TiFe14Ge (Cmmm) was studied in r²SCAN, where its absolute value of the nuclear quadrupole coupling constant of germanium equals 16.5 MHz and its max. NQR freq. (Ge) equals 2.54 MHz.
Hf2TaCo (P4/mmm) was studied in r²SCAN, where its absolute value of the nuclear quadrupole coupling constant of tantalum equals 249 MHz, its max. NQR freq. (Ta) equals 53.5 MHz, its V_zz(Co) equals -0.62 ×10²¹ V/m², its η_Q(Co) equals 0.00, its absolute value of the nuclear quadrupole coupling constant of cobalt equals 6.28 MHz and its max. NQR freq. (Co) equals 1.35 MHz.
RbCuCl2 (R-3m) was studied in r2SCAN+rVV10, where its absolute value of the nuclear quadrupole coupling constant of copper equals 46.3 MHz, its max. NQR freq. (Cu) equals 23.1 MHz, its V_zz(Cl) equals 9.96 ×10²¹ V/m², its η_Q(Cl) equals 0.00, its absolute value of the nuclear quadrupole coupling constant of chlorine equals 19.7 MHz and its max. NQR freq. (Cl) equals 9.84 MHz.
MgAl2Se4 (R-3m) was studied in r2SCAN+rVV10, where its absolute value of the nuclear quadrupole coupling constant of aluminum equals 8.31 MHz and its max. NQR freq. (Al) equals 2.49 MHz.
LaTa2Ni9 (R-3m) was studied in r²SCAN, where its absolute value of the nuclear quadrupole coupling constant of tantalum equals 783 MHz and its max. NQR freq. (Ta) equals 168 MHz.
C10H12Cu2N10O2 (P21/c) was studied in r2SCAN+rVV10, where its absolute value of the nuclear quadrupole coupling constant of oxygen equals 6.71 MHz and its max. NQR freq. (O) equals 1.93 MHz.
Na2TcF7 (C2/c) was studied in r²SCAN, where its absolute value of the nuclear quadrupole coupling constant of technetium equals 31.7 MHz and its max. NQR freq. (Tc) equals 5.17 MHz.
MgTi2Pt3 (P4/mmm) was studied in r²SCAN, where its absolute value of the nuclear quadrupole coupling constant of titanium equals 1.39 MHz and its max. NQR freq. (Ti) equals 0.297 MHz.
InGa2Bi2 (P4/mbm) was studied in r2SCAN+rVV10, where its absolute value of the nuclear quadrupole coupling constant of gallium equals 2.94 MHz, its max. NQR freq. (Ga) equals 1.62 MHz, its V_zz(Bi) equals -23.7 ×10²¹ V/m², its η_Q(Bi) equals 0.43, its absolute value of the nuclear quadrupole coupling constant of bismuth equals 242 MHz and its max. NQR freq. (Bi) equals 39.7 MHz.
BaAu12Al6 (R-3m) was studied in r²SCAN, where its absolute value of the nuclear quadrupole coupling constant of aluminum equals 3.76 MHz and its max. NQR freq. (Al) equals 1.07 MHz.
Within r²SCAN, Cu2CrSiS4 (I-42m) is found to have an absolute value of the nuclear quadrupole coupling constant of chromium of 9.51 MHz, a max. NQR freq. (Cr) of 4.75 MHz, a V_zz(Si) of 0.31 ×10²¹ V/m², a η_Q(Si) of 0.00, a V_zz(S) of 8.82 ×10²¹ V/m² and a η_Q(S) of 0.10.
Within r²SCAN, Ba3Ni4Ga4 (I-43m) is found to have an absolute value of the nuclear quadrupole coupling constant of nickel of 3.86 MHz, a max. NQR freq. (Ni) of 1.93 MHz, a V_zz(Ga) of -10.6 ×10²¹ V/m², a η_Q(Ga) of 0.00, an absolute value of the nuclear quadrupole coupling constant of gallium of 43.8 MHz and a max. NQR freq. (Ga) of 21.9 MHz.
Within r2SCAN+rVV10, RbNpS2 (P63/mmc) is found to have an absolute value of the nuclear quadrupole coupling constant of sulfur of 0.300 MHz and a max. NQR freq. (S) of 0.151 MHz.
Within r²SCAN, Ca2MgZn3Sn4 (P-4m2) is found to have an absolute value of the nuclear quadrupole coupling constant of magnesium of 3.93 MHz and a max. NQR freq. (Mg) of 1.18 MHz.
Within r²SCAN, MnPd2Zn (I4/mmm) is found to have an absolute value of the nuclear quadrupole coupling constant of palladium of 76.7 MHz, a max. NQR freq. (Pd) of 23.0 MHz, a V_zz(Zn) of -1.26 ×10²¹ V/m², a η_Q(Zn) of 0.00, an absolute value of the nuclear quadrupole coupling constant of zinc of 3.72 MHz and a max. NQR freq. (Zn) of 1.12 MHz.
Y4AsP2S (P2/m) was studied in r²SCAN, where its absolute value of the nuclear quadrupole coupling constant of sulfur equals 1.16 MHz and its max. NQR freq. (S) equals 0.638 MHz.
CaMnSe2 (R-3m) was studied in r²SCAN, where its absolute value of the nuclear quadrupole coupling constant of manganese equals 3.98 MHz, its max. NQR freq. (Mn) equals 1.19 MHz, its V_zz(Se) equals -1.68 ×10²¹ V/m² and its η_Q(Se) equals 0.13.
NaTl3Be2F8 (P-3m1) was studied in r²SCAN, where its absolute value of the nuclear quadrupole coupling constant of beryllium equals 0.184 MHz and its max. NQR freq. (Be) equals 0.092 MHz.
Ca2Ir2In (C2/c) was studied in r²SCAN, where its absolute value of the nuclear quadrupole coupling constant of indium equals 320 MHz and its max. NQR freq. (In) equals 51.9 MHz.
Within r²SCAN, Ba2Zn2P2O (C2/m) is found to have an absolute value of the nuclear quadrupole coupling constant of zinc of 10.2 MHz, a max. NQR freq. (Zn) of 2.85 MHz, a V_zz(P) of -2.02 ×10²¹ V/m², a η_Q(P) of 0.85, a V_zz(O) of 7.36 ×10²¹ V/m² and a η_Q(O) of 0.04.
Mg2ZrIn4Sn (I4/mmm) was studied in r²SCAN, where its absolute value of the nuclear quadrupole coupling constant of zirconium equals 3.91 MHz, its max. NQR freq. (Zr) equals 1.17 MHz, its V_zz(In) equals -13.9 ×10²¹ V/m², its η_Q(In) equals 0.11, its absolute value of the nuclear quadrupole coupling constant of indium equals 259 MHz and its max. NQR freq. (In) equals 43.2 MHz.
ZnMnGe2O6 (P21/c) was studied in r2SCAN+U, where its absolute value of the nuclear quadrupole coupling constant of manganese equals 16.1 MHz and its max. NQR freq. (Mn) equals 4.40 MHz.
Ba2LaTaO6 (C2/m) was studied in r²SCAN, where its absolute value of the nuclear quadrupole coupling constant of lanthanum equals 25.4 MHz, its max. NQR freq. (La) equals 5.19 MHz, its V_zz(Ta) equals -1.98 ×10²¹ V/m², its η_Q(Ta) equals 0.79, its absolute value of the nuclear quadrupole coupling constant of tantalum equals 152 MHz and its max. NQR freq. (Ta) equals 30.4 MHz.
KLi2ScCl6 (R3) was studied in r²SCAN, where its absolute value of the nuclear quadrupole coupling constant of scandium equals 0.253 MHz and its max. NQR freq. (Sc) equals 0.054 MHz.
LiPb2SbTe4 (P2/m) was studied in r2SCAN+rVV10, where its absolute value of the nuclear quadrupole coupling constant of antimony equals 66.4 MHz and its max. NQR freq. (Sb) equals 19.8 MHz.
Within r2SCAN+rVV10, C12H12ClNO5 (P21) is found to have an absolute value of the nuclear quadrupole coupling constant of chlorine of 68.2 MHz and a max. NQR freq. (Cl) of 34.2 MHz.
Within r²SCAN, ZnGa4 (P4/mmm) is found to have an absolute value of the nuclear quadrupole coupling constant of gallium of 8.91 MHz and a max. NQR freq. (Ga) of 4.46 MHz.
Within r²SCAN, NbPt8Zn2 (C2/m) is found to have an absolute value of the nuclear quadrupole coupling constant of zinc of 6.45 MHz and a max. NQR freq. (Zn) of 1.89 MHz.
Within r2SCAN+U, Sr2Co(SeO3)2Cl2 (P21/c) is found to have an absolute value of the nuclear quadrupole coupling constant of chlorine of 13.0 MHz and a max. NQR freq. (Cl) of 6.94 MHz.
Within r²SCAN, Rb2K2V2O7 (C2/m) is found to have an absolute value of the nuclear quadrupole coupling constant of vanadium of 5.30 MHz and a max. NQR freq. (V) of 1.12 MHz.
Cs2Cu3CrF12 (R-3m) was studied in r2SCAN+U, where its absolute value of the nuclear quadrupole coupling constant of copper equals 116 MHz, its max. NQR freq. (Cu) equals 58.1 MHz, its V_zz(Cr) equals 10.6 ×10²¹ V/m², its η_Q(Cr) equals 0.33, its absolute value of the nuclear quadrupole coupling constant of chromium equals 38.3 MHz and its max. NQR freq. (Cr) equals 19.5 MHz.
Within r²SCAN, BaLa2GeN4 (Cmcm) is found to have an absolute value of the nuclear quadrupole coupling constant of lanthanum of 14.3 MHz, a max. NQR freq. (La) of 3.03 MHz, a V_zz(Ge) of -15.0 ×10²¹ V/m², a η_Q(Ge) of 0.34, an absolute value of the nuclear quadrupole coupling constant of germanium of 71.0 MHz and a max. NQR freq. (Ge) of 11.7 MHz.